Computed values

| Compound | Space group | Theory | Result |
|---|---|---|---|
| YNi2P2 (yttrium nickel phosphide) | #139 | SevenNet-l3i5 (machine-learned potential) | volume of the unit cell (10 atoms) 141.1 Å³; volume per atom 14.11 Å³ |
| chrysoberyl (beryllium aluminate) | - | DFT (r2SCAN) | volume of the unit cell 227.4 Å³; number of atoms in the cell 28 |